Crystal, Space group, Case, Functional, VBM depth below vacuum [eV]
MnInAlTe4, #82, "(100) face, half a plane of Te termination above MnInAl, from the bulk band edges", r2SCAN+rVV10, 6.05
Mg4MnO5, #12, "(201) face, half a plane of O termination above Mg and O, from the bulk band edges", r2SCAN+U, 4.17
K3SiTe3, C2/m, (010) surface, r2SCAN meta-GGA, 3.35
C4H4BrCsN2O3, #14, "(100) face, Br termination above CsO, from the bulk band edges", r2SCAN+rVV10, 6.10